Computed values

1. Pt5Ca in P6/mmm, hexagonal: PET-OMAD-S (machine-learned potential) unit cell volume (6 atoms) 106.8 Å³, volume per atom 17.79 Å³
2. scheelite-type MoBaO4: r2SCAN meta-GGA unit cell volume (Z = 4) 402.2 Å³, volume per atom 16.76 Å³
3. PrH2 in Fm-3m, cubic: SCAN unit cell volume (12 atoms) 170.5 Å³
4. Ni4SiGe3 in Pm: DFT (PBE) unit-cell volume 108.4 Å³, number of formula units Z 1
5. InCs3F6 in P21/c, monoclinic: r2SCAN meta-GGA unit cell volume (Z = 2) 454.0 Å³
6. rock-salt LaTe: r2SCAN meta-GGA volume of the unit cell 273.9 Å³, number of atoms in the cell 8
7. As4Te3 in R-3m: HSE06 hybrid DFT unit-cell volume (hexagonal axes, Z = 3) 546.5 Å³
8. Bi2CdHf6 in P-62m, hexagonal: HSE06 hybrid DFT unit-cell volume (9 atoms) 204.5 Å³
9. ZnAgF7 in Imma, orthorhombic: r2SCAN+rVV10 unit-cell volume (36 atoms) 493.9 Å³
10. MoWO6 in P4cc, tetragonal: DFT (PBEsol) volume of the unit cell 215.6 Å³, number of formula units Z 2
11. TiHfY2N2O4 in C2, monoclinic: r2SCANh+SOC unit cell volume 244.4 Å³, number of formula units Z 2, volume per atom 12.22 Å³
12. MoZrSi in P-62m, hexagonal: r2SCAN meta-GGA cell volume 151.6 Å³, number of atoms in the cell 9
13. Fe2LiRbO4 in P21, monoclinic: r2SCAN+U volume of the unit cell 1146 Å³, number of atoms in the cell 80, volume per atom 14.33 Å³
14. Y7GeSi8O27N in P1, triclinic: PBE0 cell volume V 551.8 Å³, number of atoms in the cell 44
15. VAg3Te4 in P-43m, cubic: TM cell volume (8 atoms) 244.3 Å³, volume per atom 30.54 Å³
16. Nb2ScB6 in P6/mmm, hexagonal: DFT (PBEsol) unit cell volume (Z = 1) 82.74 Å³
17. Ba2NaKBr6 in R3, rhombohedral: MACE-MPA-0+D3(BJ) (machine-learned potential) unit cell volume (hexagonal axes) 1163 Å³, number of atoms in the cell 30
18. NiSnP in P21/c: r2SCAN meta-GGA cell volume V (Z = 4) 201.0 Å³
19. violarite (Ni2FeS4) in Fd-3m, cubic: DFT-LDA volume of the unit cell (56 atoms) 769.7 Å³
20. CaSb2Te4 in R-3m, rhombohedral: r2SCAN+rVV10 volume of the conventional unit cell (hexagonal axes) 691.3 Å³, number of formula units Z 3, volume per atom 32.92 Å³
21. Ni4Mg2As3P in Amm2, orthorhombic: DFT (PBEsol) cell volume V (20 atoms) 294.8 Å³, volume per atom 14.74 Å³
22. InSc2S in R3m, rhombohedral: DFT (PBEsol) unit cell volume (hexagonal axes, 12 atoms) 244.2 Å³
23. RhIrO4 in P-421m: r2SCAN meta-GGA unit cell volume 126.0 Å³, number of atoms in the cell 12
24. TiGeO4 in Imm2, orthorhombic: rigid-ion Morse (force field) cell volume V (12 atoms) 188.1 Å³
25. In2AuNi in C2/m, monoclinic: r2SCAN meta-GGA unit cell volume (24 atoms) 473.9 Å³
26. AgCuAl4 in P4/mcc: rev-vdW-DF2 volume of the conventional unit cell 195.1 Å³, number of formula units Z 2
27. cubic WMgSr2O6: MACE-MPA-0 (machine-learned potential) cell volume 517.7 Å³, number of atoms in the cell 40
28. Cu2AuTaTe4 in Pma2: r2SCAN+rVV10 cell volume 431.5 Å³, number of atoms in the cell 16
29. BaSrLuSi2O2S4F3 in P-4m2: r2SCAN meta-GGA unit cell volume 605.4 Å³, number of atoms in the cell 28, volume per atom 21.62 Å³
30. Ta10BaS4 in P4/mmm, tetragonal: r2SCAN meta-GGA unit-cell volume 292.0 Å³, number of atoms in the cell 15, volume per atom 19.47 Å³
31. InCdCuS3 in Cm, monoclinic: r2SCAN meta-GGA conventional cell volume 270.5 Å³, number of formula units Z 2, volume per atom 22.54 Å³
32. NaCsPH in P3m1, trigonal: DFT (PBEsol) unit-cell volume 104.8 Å³, number of formula units Z 1